| formula | space group | case | theory | result |
|---|---|---|---|---|
| Ag1 Mn1 Se4 Sn1 Zn1 | No. 5 | - | r2SCAN meta-GGA | D(E) averaged from about 0.4 eV below to about 0.4 eV above E<sub>F</sub> 0.163 states/eV per atom; spin polarisation of the electronic states near the Fermi level -38.46 %; maximum atom-resolved spin moment 4.198 μ_B |
| Mg<sub>5</sub>CdPt<sub>4</sub>Au<sub>2</sub> intermetallic | No. 139 | - | DFT (PBEsol) | D(E) averaged from about 0.4 eV below to about 0.4 eV above E<sub>F</sub> 0.251 states/eV per atom; largest normal-mode wavenumber at the simulation cell's Brillouin-zone center 319.1 cm⁻¹; enthalpy of mixing ΔH<sub>mix</sub> from the P4/mmm end members Mg<sub>3</sub>Pt<sub>2</sub>Au and Cd<sub>3</sub>Pt<sub>2</sub>Au 1.409 meV per atom |
| Ga2 Ge1 Sb2 Sn1 Te8 | No. 6 | - | rev-vdW-DF2 | D(E) averaged from about 0.4 eV below to about 0.4 eV above E<sub>F</sub> 0.331 states/eV per atom |
| gold nickel arsenide Au<sub>5</sub>NiAs | No. 123 | - | r2SCAN+rVV10 | D(E) averaged from about 0.4 eV below to about 0.4 eV above E<sub>F</sub> 0.647 states/eV per atom |
| strontium platinum gallium silicide Sr<sub>2</sub>Pt<sub>3</sub>GaSi<sub>4</sub> | No. 21 | Ge<sub>Si</sub> (site 1 of 3), substitution level 1/12 | r2SCAN-L | D(E) averaged from about 0.4 eV below to about 0.4 eV above E<sub>F</sub> 0.374 states/eV per atom |
| FeMn2CoAl2 | I4/mmm | - | PBEsol+SOC | D(E) averaged from about 0.4 eV below to about 0.4 eV above E<sub>F</sub> 1.011 states/eV per atom; maximum atom-resolved spin moment 2.690 μ_B; magnitude of the largest atomic orbital magnetic moment 0.080 μ_B |
| rhodium silver selenide Rh<sub>2</sub>AgSe<sub>4</sub> | No. 141 | - | HSE06 hybrid DFT | D(E) averaged from about 0.4 eV below to about 0.4 eV above E<sub>F</sub> 0.403 states/eV per atom |
| niobium vanadium nitride Nb<sub>4</sub>VN<sub>5</sub> | No. 187 | - | DFT (PBEsol) | D(E) averaged from about 0.4 eV below to about 0.4 eV above E<sub>F</sub> 0.183 states/eV per atom |
| Cu1 Ga2 Hf2 Zn1 Zr2 | No. 160 | superlattice period 4 + 4 | optB88-vdW | D(E) averaged from about 0.4 eV below to about 0.4 eV above E<sub>F</sub> 0.687 states/eV per atom |
| calcium scandium platinum phosphide Ca<sub>2</sub>ScPt<sub>7</sub>P<sub>3</sub> | No. 119 | V<sub>Pt</sub><sup>0</sup> (site 2 of 4), supercell size: 26 atoms | DFT-LDA | D(E) averaged from about 0.4 eV below to about 0.4 eV above E<sub>F</sub> 0.353 states/eV per atom |
| B1 Pt6 Sb1 Sr2 | No. 166 | Ga<sub>B</sub>, substitution level 1/4 | r2SCAN meta-GGA | D(E) averaged from about 0.4 eV below to about 0.4 eV above E<sub>F</sub> 0.413 states/eV per atom |
| Nb6IrNi | Pm-3 | - | DFT-LDA | D(E) averaged from about 0.4 eV below to about 0.4 eV above E<sub>F</sub> 0.901 states/eV per atom |
| MnCo<sub>4</sub>Al<sub>3</sub> intermetallic | No. 166 | - | HISS | D(E) averaged from about 0.4 eV below to about 0.4 eV above E<sub>F</sub> 0.395 states/eV per atom; spin polarisation of the electronic states near the Fermi level -40.42 %; maximum atom-resolved spin moment 3.771 μ_B |
| In3NPSb | Cm | neutral Sb-on-P antisite (site 2 of 2), 36-atom cell | r2SCAN meta-GGA | D(E) averaged from about 0.4 eV below to about 0.4 eV above E<sub>F</sub> 0.130 states/eV per atom |
| Sc4Mn2Fe2Si3Ge | Pm | 4 + 4 superlattice | r2SCAN meta-GGA | D(E) averaged from about 0.4 eV below to about 0.4 eV above E<sub>F</sub> 0.671 states/eV per atom; spin polarisation of the electronic states near the Fermi level -20.49 %; maximum atom-resolved spin moment 3.636 μ_B |
| calcium cadmium copper oxide CaCdCu<sub>4</sub>O<sub>6</sub> | No. 25 | (100)-plane biaxial strain: -3% | r2SCAN meta-GGA | D(E) averaged from about 0.4 eV below to about 0.4 eV above E<sub>F</sub> 0.285 states/eV per atom; strain energy per atom 7.769 meV per atom; mean in-plane stress σ<sub>∥</sub> (positive = tensile) -3.571 GPa |
| BaCaLa<sub>2</sub>Rh intermetallic | No. 10 | - | DFT (PBEsol) | D(E) averaged from about 0.4 eV below to about 0.4 eV above E<sub>F</sub> 1.137 states/eV per atom |
| La<sub>4</sub>Rh<sub>4</sub>InGa intermetallic | No. 12 | - | r2SCAN meta-GGA | D(E) averaged from about 0.4 eV below to about 0.4 eV above E<sub>F</sub> 0.696 states/eV per atom |
| lanthanum nickel antimonide LaNiSb | No. 194 | - | DFT-LDA | D(E) averaged from about 0.4 eV below to about 0.4 eV above E<sub>F</sub> 0.617 states/eV per atom |
| HfZr<sub>6</sub>In intermetallic | No. 187 | Ta<sub>Zr</sub> (site 1 of 2), doped with 8.33% tantalum | revTPSS | D(E) averaged from about 0.4 eV below to about 0.4 eV above E<sub>F</sub> 1.026 states/eV per atom |
| zirconium niobium molybdenum sulfide ZrNbMo<sub>2</sub>S<sub>8</sub> | No. 187 | - | r2SCAN+D3(BJ) | D(E) averaged from about 0.4 eV below to about 0.4 eV above E<sub>F</sub> 0.300 states/eV per atom |
| monoclinic V<sub>6</sub>C<sub>5</sub> | No. 12 | N<sub>i</sub><sup>0</sup>, supercell size: 33 atoms | r2SCAN meta-GGA | D(E) averaged from about 0.4 eV below to about 0.4 eV above E<sub>F</sub> 0.507 states/eV per atom |
| vanadium aluminum nitride V<sub>3</sub>AlN<sub>2</sub> | No. 194 | - | r2SCAN meta-GGA | D(E) averaged from about 0.4 eV below to about 0.4 eV above E<sub>F</sub> 0.837 states/eV per atom; G<sub>Hill</sub> 136.6 GPa; Young's modulus E in the Hill approximation 340.5 GPa; C<sub>11</sub> 399.9 GPa; C<sub>12</sub> 137.2 GPa; C<sub>13</sub> 132.0 GPa |
| Y3Ir2Pd | Cmmm | Co substituting for Ir, 12.5% Co | DFT (PBEsol) | D(E) averaged from about 0.4 eV below to about 0.4 eV above E<sub>F</sub> 0.488 states/eV per atom; spin polarisation of the electronic states near the Fermi level -2.12 %; net spin magnetic moment per cell 0.506 μ_B; maximum atom-resolved spin moment 0.682 μ_B |